{"formula": "Ca₂TaWO₆", "sg": "R3, rhombohedral", "xc": "r²SCAN+U", "isochoric heat capacity (50 K) [J/(mol K)]": 34, "isochoric heat capacity (100 K) [J/(mol K)]": 91, "isochoric heat capacity (200 K) [J/(mol K)]": 163, "isochoric heat capacity (298 K) [J/(mol K)]": 198, "isochoric heat capacity (600 K) [J/(mol K)]": 233, "isochoric heat capacity (1000 K) [J/(mol K)]": 243}
{"formula": "SrMn(PO₄)₂", "sg": "P3̄, trigonal", "xc": "r²SCAN+U", "isochoric heat capacity (50 K) [J/(mol K)]": 32, "isochoric heat capacity (100 K) [J/(mol K)]": 80, "isochoric heat capacity (200 K) [J/(mol K)]": 151, "isochoric heat capacity (298 K) [J/(mol K)]": 197, "isochoric heat capacity (600 K) [J/(mol K)]": 259, "isochoric heat capacity (1000 K) [J/(mol K)]": 283}
{"formula": "K₄CaNp₃O₁₂", "sg": "Im3̄m, cubic", "xc": "r2SCAN", "isochoric heat capacity (50 K) [J/(mol K)]": 104, "isochoric heat capacity (100 K) [J/(mol K)]": 236, "isochoric heat capacity (200 K) [J/(mol K)]": 368, "isochoric heat capacity (298 K) [J/(mol K)]": 424, "isochoric heat capacity (600 K) [J/(mol K)]": 476, "isochoric heat capacity (1000 K) [J/(mol K)]": 490}
{"formula": "InWO4", "sg": "P21/c", "xc": "r²SCAN+U", "isochoric heat capacity (50 K) [J/(mol K)]": 18.0, "isochoric heat capacity (100 K) [J/(mol K)]": 48.6, "isochoric heat capacity (200 K) [J/(mol K)]": 91.8, "isochoric heat capacity (298 K) [J/(mol K)]": 115.2, "isochoric heat capacity (600 K) [J/(mol K)]": 138.6, "isochoric heat capacity (1000 K) [J/(mol K)]": 145.8}